Simulation summary

monoclinic Ca3Ga2Sn2 (space group C2/m, monoclinic) by r2SCAN → ρλ along the worst axis 61.5 ×10⁻¹⁶ Ω m²
rhombohedral Tl4ScPu3S8 (space group R-3m, rhombohedral) by r2SCAN+rVV10 → energy above the hull (EAH) 7 meV per atom, cohesive energy per atom 4.62 eV atom⁻¹, mass density 7.43 g/cm³, formation energy with SOC -1.483 eV atom⁻¹
tetragonal cuprous aluminum tetrabromide (space group P-42c, tetragonal) by r2SCAN+rVV10 and r2SCAN → electron Fröhlich parameter αe 1.20, electron-polaron binding energy Eb 29 meV, effective mass of the electron polaron 0.40 m₀, hole Fröhlich parameter αh 3.15, hole-polaron binding energy Eb 79 meV, hole polaron effective mass 5.1 m₀
monoclinic BaMg3GeN4 (0 1 0) (space group Cm, monoclinic) by r2SCAN → surface ionization potential 3.72 eV